* BiSbTe3 in R3m: MACE-MPA-0 (machine-learned potential) (remark: doubtful: it relaxed to a cell whose proportions differ from the given one's by over 8%) cell volume V (hexagonal axes, Z = 3) 493.8 Å³
* monoclinic C$_{6}$N$_{4}$ in P2$_{1}$/c: r²SCAN+D3(BJ) unit cell volume 296.5 Å³, number of formula units Z 2, volume per atom 14.82 Å³
* ErNdFe17 in R3m: DFT-PBE unit cell volume (hexagonal axes, 57 atoms) 774.6 Å³, volume per atom 13.59 Å³
* FePtAuNi in Pmmm: PW91 (remark: not the ground state) conventional cell volume (Z = 1) 57.66 Å³, volume per atom 14.42 Å³
* cubic VMnGa$_{2}$ in F$\bar{4}$3m: DFT-HSE06 (remark: doubtful: a missing or small moment may come from starting with too little spin, or none) unit cell volume 202.0 Å³, number of formula units Z 4
* trigonal Ti$_{2}$S in P$\bar{3}$m1: DFT (LDA) unit-cell volume 45.76 Å³, number of atoms in the cell 3
* monoclinic Co$_{3}$AgCu$_{3}$ in Cm: EAM (force field) conventional cell volume (14 atoms) 175.1 Å³, volume per atom 12.51 Å³
* monoclinic CuHg(SeO$_{3}$)$_{2}$ in P2$_{1}$/c: BLYP (remark: it relaxed far from the starting structure) unit cell volume 1775 Å³, number of formula units Z 4
* cubic LiPtGa$_{2}$ in Fm$\bar{3}$m: DFT-r2SCAN unit-cell volume (Z = 4) 228.3 Å³
* delafossite CuAlO$_{2}$ in R$\bar{3}$m: PET-MAD-S 1.6 (machine-learned potential) cell volume V (hexagonal axes) 119.1 Å³, number of atoms in the cell 12
* hexagonal Hf$_{4}$RuAlC$_{2}$ in P$\bar{6}$m2: PET-OMat-S (machine-learned potential) cell volume V 128.1 Å³, number of formula units Z 1
* orthorhombic Rb$_{3}$Li$_{2}$ZnAsTe$_{2}$ in Pmmn: HSE06+D3 volume of the conventional unit cell (Z = 2) 495.4 Å³